We ran r²SCAN on Zr4MnFe3 (space group P4/mmm) and found that its nearest neighbours (Zr–Fe) is 2.74 Å and its nearest neighbours (Zr–Mn) is 2.91 Å. We ran r²SCAN on Mg3PdAu12 (space group P4/mmm) and found that its nearest neighbours (Mg–Au) is 2.86 Å, its nearest neighbours (Au–Au) is 2.88 Å and its nearest neighbours (Pd–Au) is 2.88 Å. We ran r²SCAN on Y2AuZn (space group P4/mmm) and found that its nearest neighbours (Y–Zn) is 3.09 Å and its nearest neighbours (Y–Au) is 3.10 Å. We ran r²SCAN on AgIn2Ga9 (space group P4/mmm) and found that its nearest neighbours (Ag–Ga) is 2.78 Å, its nearest neighbours (Ga–Ga) is 2.78 Å and its nearest neighbours (In–Ga) is 3.02 Å.